With PET-OMat-S (machine-learned potential), we obtain for GaInP2 (space group P3m1) a unit cell volume of 94.59 Å³ and a number of atoms in the cell of 4.